DFT results

cubic SrSnO3 (Pm-3m) by r²SCAN+rVV10 => unit cell volume (Z = 1) 66.45 Å³, volume per atom 13.29 Å³
AgAuAl2O4 (P-6m2) by PET-OMat-S (machine-learned potential) => volume of the unit cell 91.14 Å³, number of formula units Z 1
Co4Fe4Pd3PtNi4 (C2/m) by EAM (force field) => unit cell volume (Z = 2) 388.6 Å³, volume per atom 12.14 Å³
Al2BNP2 (Cm) by r2SCAN => unit-cell volume (Z = 2) 166.9 Å³, volume per atom 13.91 Å³
Pb₂Zn₂SeTe₃ (#115) by r2SCAN => cell volume V 277.5 Å³, number of formula units Z 1, volume per atom 34.68 Å³
CoTi (#221) by r2SCAN => unit cell volume 26.66 Å³, number of formula units Z 1
RbZnScBr₆ (#149) by r²SCAN+rVV10 => conventional cell volume (Z = 1) 300.9 Å³
Cd₅BeS₃Te₃ (#8) by WC => volume of the unit cell 642.0 Å³, number of formula units Z 2